DFT results

Within DFT (r2SCAN), LaNiIr [P-6m2, no. 187] is found to have a convex hull distance ΔE_hull of 33 meV/atom, a cohesive energy of 5.78 eV/atom, a N(EF) of 0.33 per eV per atom, an unenhanced Sommerfeld coefficient γ of 2.37 mJ/(mol K²), a ρ_calc of 10.56 g/cm3 and a DFT+SOC formation energy of -0.528 eV/atom.
CoRhPd2As2 [P-4m2, no. 115] was studied in DFT (r2SCAN), where its convex hull distance ΔE_hull equals 25 meV/atom, its cohesive energy equals 4.38 eV/atom, its N(EF) equals 0.16 per eV per atom, its unenhanced Sommerfeld coefficient γ equals 2.28 mJ/(mol K²) and its ρ_calc equals 9.92 g/cm3.
La2AsSe [R-3m] was studied in r2SCAN+rVV10, where its convex hull distance ΔE_hull equals 0.0 meV/atom, its cohesive energy equals 5.66 eV/atom, its N(EF) equals 0.39 per eV per atom, its unenhanced Sommerfeld coefficient γ equals 3.68 mJ/(mol K²) and its ρ_calc equals 6.23 g/cm3.
Within DFT (r2SCAN), nickel disilicide (NiSi2) [Fm-3m, no. 225] is found to have a convex hull distance ΔE_hull of 0.0 meV/atom, a cohesive energy of 5.01 eV/atom, a N(EF) of 0.27 per eV per atom, an unenhanced Sommerfeld coefficient γ of 1.89 mJ/(mol K²) and a ρ_calc of 4.89 g/cm3. Experiment gives it a density of 4.83 g/cm³.
Within DFT (r2SCAN), Y8Ag2Zn [C2/m, no. 12] is found to have a convex hull distance ΔE_hull of 27 meV/atom, a cohesive energy of 3.82 eV/atom, a N(EF) of 0.71 per eV per atom, an unenhanced Sommerfeld coefficient γ of 18.5 mJ/(mol K²) and a ρ_calc of 5.36 g/cm3.
Li3Cu4NiO8 [C2/m, no. 12] was studied in r2SCAN+U, where its convex hull distance ΔE_hull equals 55 meV/atom, its N(EF) equals 0.28 per eV per atom, its unenhanced Sommerfeld coefficient γ equals 10.4 mJ/(mol K²) and its ρ_calc equals 5.30 g/cm3.
Within DFT (r2SCAN), Ba2Pd5In4 [Fmmm, no. 69] is found to have a convex hull distance ΔE_hull of 47 meV/atom, a cohesive energy of 3.76 eV/atom, a N(EF) of 0.43 per eV per atom, an unenhanced Sommerfeld coefficient γ of 11.1 mJ/(mol K²) and a ρ_calc of 8.00 g/cm3.
Ca3AgAl3Ge2 [P-62m, no. 189] was studied in DFT (r2SCAN), where its convex hull distance ΔE_hull equals 0.0 meV/atom, its cohesive energy equals 3.62 eV/atom, its N(EF) equals 0.16 per eV per atom, its unenhanced Sommerfeld coefficient γ equals 3.51 mJ/(mol K²) and its ρ_calc equals 4.00 g/cm3.
SrAgBi2 [I4/mmm, no. 139] was studied in r2SCAN+rVV10, where its convex hull distance ΔE_hull equals 58 meV/atom, its cohesive energy equals 3.04 eV/atom, its N(EF) equals 0.56 per eV per atom, its unenhanced Sommerfeld coefficient γ equals 5.28 mJ/(mol K²), its ρ_calc equals 8.81 g/cm3 and its DFT+SOC formation energy equals -0.507 eV/atom.
Sc4Co [I41/amd] was studied in DFT (r2SCAN), where its convex hull distance ΔE_hull equals 59 meV/atom, its cohesive energy equals 4.23 eV/atom, its N(EF) equals 1.02 per eV per atom, its unenhanced Sommerfeld coefficient γ equals 11.95 mJ/(mol K²) and its ρ_calc equals 3.59 g/cm3.
Y2Ru12Si7 [P-6] was studied in DFT (r2SCAN), where its convex hull distance ΔE_hull equals 40 meV/atom, its cohesive energy equals 6.16 eV/atom, its N(EF) equals 0.90 per eV per atom, its unenhanced Sommerfeld coefficient γ equals 44.5 mJ/(mol K²) and its ρ_calc equals 8.53 g/cm3.
CaLaAgGa [F-43m, no. 216] was studied in DFT (r2SCAN), where its convex hull distance ΔE_hull equals 35 meV/atom, its cohesive energy equals 3.39 eV/atom, its N(EF) equals 0.70 per eV per atom, its unenhanced Sommerfeld coefficient γ equals 6.60 mJ/(mol K²) and its ρ_calc equals 5.67 g/cm3.
CuGeSiP3 [Cm, no. 8] was studied in DFT (r2SCAN), where its convex hull distance ΔE_hull equals 7 meV/atom, its cohesive energy equals 3.97 eV/atom, its N(EF) equals 0.04 per eV per atom, its unenhanced Sommerfeld coefficient γ equals 0.54 mJ/(mol K²) and its ρ_calc equals 3.85 g/cm3.
Within DFT (r2SCAN), Y6P2SeS3 [C2/m] is found to have a convex hull distance ΔE_hull of 11 meV/atom, a cohesive energy of 5.72 eV/atom, a N(EF) of 0.31 per eV per atom, an unenhanced Sommerfeld coefficient γ of 8.8 mJ/(mol K²) and a ρ_calc of 4.80 g/cm3.
AgAl [Pmmn, no. 59] was studied in DFT (r2SCAN), where its convex hull distance ΔE_hull equals 0.0 meV/atom, its cohesive energy equals 3.27 eV/atom, its N(EF) equals 0.22 per eV per atom, its unenhanced Sommerfeld coefficient γ equals 1.02 mJ/(mol K²) and its ρ_calc equals 6.86 g/cm3.
Sr2NiSn6 [Amm2, no. 38] was studied in DFT (r2SCAN), where its convex hull distance ΔE_hull equals 46 meV/atom, its cohesive energy equals 3.49 eV/atom, its N(EF) equals 0.39 per eV per atom, its unenhanced Sommerfeld coefficient γ equals 8.37 mJ/(mol K²), its ρ_calc equals 6.22 g/cm3 and its DFT+SOC formation energy equals -0.404 eV/atom.
Within DFT (r2SCAN), MgRh3Si7 [R-3c, no. 167] is found to have a convex hull distance ΔE_hull of 41 meV/atom, a cohesive energy of 5.09 eV/atom, a N(EF) of 0.24 per eV per atom, an unenhanced Sommerfeld coefficient γ of 6.3 mJ/(mol K²) and a ρ_calc of 5.46 g/cm3.
Within DFT (r2SCAN), SrZnSn [P6_3/mmc, no. 194] is found to have a convex hull distance ΔE_hull of 19 meV/atom, a cohesive energy of 2.78 eV/atom, a N(EF) of 0.24 per eV per atom, an unenhanced Sommerfeld coefficient γ of 1.71 mJ/(mol K²), a ρ_calc of 5.29 g/cm3 and a DFT+SOC formation energy of -0.601 eV/atom.
Within DFT (r2SCAN), La2Rh3PtGa4 [P-4m2, no. 115] is found to have a convex hull distance ΔE_hull of 43 meV/atom, a cohesive energy of 5.04 eV/atom, a N(EF) of 0.50 per eV per atom, an unenhanced Sommerfeld coefficient γ of 11.9 mJ/(mol K²), a ρ_calc of 9.31 g/cm3 and a DFT+SOC formation energy of -0.915 eV/atom.
FrYbTe2 [R-3m, no. 166] was studied in r2SCAN+rVV10, where its convex hull distance ΔE_hull equals 45 meV/atom, its N(EF) equals 0.99 per eV per atom, its unenhanced Sommerfeld coefficient γ equals 9.32 mJ/(mol K²), its ρ_calc equals 6.84 g/cm3 and its DFT+SOC formation energy equals -1.457 eV/atom.
ScNbFe [Amm2, no. 38] was studied in DFT (r2SCAN), where its convex hull distance ΔE_hull equals 144 meV/atom, its cohesive energy equals 4.98 eV/atom, its N(EF) equals 0.98 per eV per atom, its unenhanced Sommerfeld coefficient γ equals 6.90 mJ/(mol K²) and its ρ_calc equals 6.15 g/cm3.
La9Co2Sn3 [P-3m1, no. 164] was studied in DFT (r2SCAN), where its convex hull distance ΔE_hull equals 28 meV/atom, its cohesive energy equals 4.39 eV/atom, its N(EF) equals 0.74 per eV per atom, its unenhanced Sommerfeld coefficient γ equals 24.4 mJ/(mol K²), its ρ_calc equals 6.70 g/cm3 and its DFT+SOC formation energy equals -0.488 eV/atom.
Sc2MgAu4Ga [R-3m, no. 166] was studied in DFT (r2SCAN), where its convex hull distance ΔE_hull equals 70 meV/atom, its cohesive energy equals 4.00 eV/atom, its N(EF) equals 0.40 per eV per atom, its unenhanced Sommerfeld coefficient γ equals 7.52 mJ/(mol K²), its ρ_calc equals 11.18 g/cm3 and its DFT+SOC formation energy equals -0.730 eV/atom.
Ba2In2Sb3 [C2/m, no. 12] was studied in r2SCAN+rVV10, where its convex hull distance ΔE_hull equals 36 meV/atom, its cohesive energy equals 3.40 eV/atom, its N(EF) equals 0.17 per eV per atom, its unenhanced Sommerfeld coefficient γ equals 2.87 mJ/(mol K²), its ρ_calc equals 5.81 g/cm3 and its DFT+SOC formation energy equals -0.809 eV/atom.
Within DFT (r2SCAN), LaNi2As2 [I4/mmm] is found to have a convex hull distance ΔE_hull of 41 meV/atom, a cohesive energy of 4.69 eV/atom, a N(EF) of 0.48 per eV per atom, an unenhanced Sommerfeld coefficient γ of 5.70 mJ/(mol K²) and a ρ_calc of 7.80 g/cm3.
PdAl4Ge [I4_1/amd, no. 141] was studied in DFT (r2SCAN), where its convex hull distance ΔE_hull equals 3 meV/atom, its cohesive energy equals 4.06 eV/atom, its N(EF) equals 0.21 per eV per atom, its unenhanced Sommerfeld coefficient γ equals 3.00 mJ/(mol K²) and its ρ_calc equals 4.46 g/cm3.
Within DFT (r2SCAN), Ba3Rh3In2 [Pnma, no. 62] is found to have a convex hull distance ΔE_hull of 28 meV/atom, a cohesive energy of 3.83 eV/atom, a N(EF) of 0.67 per eV per atom, an unenhanced Sommerfeld coefficient γ of 12.64 mJ/(mol K²) and a ρ_calc of 6.88 g/cm3.
Within r2SCAN+rVV10, La6P3Se2S [C2/m, no. 12] is found to have a convex hull distance ΔE_hull of 3 meV/atom, a cohesive energy of 5.86 eV/atom, a N(EF) of 0.40 per eV per atom, an unenhanced Sommerfeld coefficient γ of 11.2 mJ/(mol K²) and a ρ_calc of 5.63 g/cm3.
La5Ni2Ge [I4/mcm, no. 140] was studied in DFT (r2SCAN), where its convex hull distance ΔE_hull equals 34 meV/atom, its cohesive energy equals 4.51 eV/atom, its N(EF) equals 0.72 per eV per atom, its unenhanced Sommerfeld coefficient γ equals 13.60 mJ/(mol K²) and its ρ_calc equals 6.89 g/cm3.
SrMg9Au2 [I41/amd] was studied in DFT (r2SCAN), where its convex hull distance ΔE_hull equals 16 meV/atom, its cohesive energy equals 2.31 eV/atom, its N(EF) equals 0.46 per eV per atom, its unenhanced Sommerfeld coefficient γ equals 13.0 mJ/(mol K²), its ρ_calc equals 4.26 g/cm3 and its DFT+SOC formation energy equals -0.316 eV/atom.
Within DFT (r2SCAN), DyCo4B [P6/mmm, no. 191] is found to have a convex hull distance ΔE_hull of 47 meV/atom, a N(EF) of 0.56 per eV per atom, an unenhanced Sommerfeld coefficient γ of 7.92 mJ/(mol K²), a ρ_calc of 9.27 g/cm3 and a net non-4f magnetic moment of 4.46 μB per formula unit.
Ti6BiSb [Amm2, no. 38] was studied in DFT (r2SCAN), where its convex hull distance ΔE_hull equals 27 meV/atom, its cohesive energy equals 4.41 eV/atom, its N(EF) equals 0.66 per eV per atom, its unenhanced Sommerfeld coefficient γ equals 12.48 mJ/(mol K²), its ρ_calc equals 7.04 g/cm3 and its DFT+SOC formation energy equals -0.272 eV/atom.